Calculated properties

Within Boltzmann equation in the hybrid HSE06, Tb4Hf3O12 (terbium hafnium oxide) [#2] (temperature: 300) is found to have a κl,avg (HSE06, T = 300 K) of 2.79 W m⁻¹ K⁻¹, a HSE06 Boltzmann-transport lattice thermal conductivity κl along the poorest-conducting direction at room temperature of 2.34 W m⁻¹ K⁻¹, a κL anisotropy (max/min) at room temperature from the HSE06 phonon BTE of 1.40, a HSE06 average phonon linewidth-to-frequency ratio at room temperature of 2.9 % and a κC/(κP + κC) at room temperature (phonon BTE, HSE06) of 23.00 %.